DFT results

Task: estimate the DFT (r2SCAN) result for BCa₂Ir₆ in Fm-3m.
Answer: magnetization M 0.00 μ_B/atom

Task: estimate the DFT (r2SCAN) result for Al₂Fe₃V in Cmmm (remark: the magnetic order is undecided).
Answer: magnetization M 0.00 μ_B/atom

Q: What does r²SCAN+rVV10 give for La2C2N in C2/m?
A: The magnetization M is 0.00 μ_B/atom.

Q: What does r²SCAN+U give for CaF₆InMo in P-31c?
A: The magnetization M is 0.33 μ_B/atom.

Task: estimate the DFT (r2SCAN) result for Co₂N₂U in Pmmn (remark: the magnetic order is undecided).
Answer: magnetization M 0.57 μ_B/atom

Q: What does r²SCAN+rVV10 give for O₉ScV₃ in P2₁?
A: The magnetization M is 0.00 μ_B/atom.

Q: What does DFT (r2SCAN) give for AuNNb₂V in P4/mmm?
A: The magnetization M is 0.00 μ_B/atom.

Q: What does DFT (r2SCAN) give for B₂Ir₅Ti₂Zn in P4/mbm?
A: The magnetization M is 0.00 μ_B/atom.

Q: What does hybrid DFT (HSE06) give for AlCu₂GaTe₄ in I-4?
A: The magnetization M is 0.00 μ_B/atom.

Task: estimate the hybrid DFT (HSE06) result for BaGa₂Se₂Te₂ in Cccm.
Answer: magnetization M 0.00 μ_B/atom

Q: What does DFT-PBE give for Fe₄O₅ in Cmcm (remark: in its own antiferromagnetic order)?
A: The magnetization M is 0.00 μ_B/atom.

Task: estimate the DFT (r2SCAN) result for V3Al7 in C2/m.
Answer: magnetization M 0.00 μ_B/atom

Task: estimate the DFT (r2SCAN) result for GaMnRh₂ in P4/mmm.
Answer: magnetization M 0.00 μ_B/atom

Task: estimate the DFT (r2SCAN) result for B₂O₃ in P2₁/m.
Answer: magnetization M 0.00 μ_B/atom

Task: estimate the r²SCAN+U result for F₁₁PaPu₂ in Ibam.
Answer: magnetization M 0.71 μ_B/atom

Task: estimate the DFT-PBEsol result for Co3RuPtNi3 in Fmmm.
Answer: magnetization M 0.93 μ_B/atom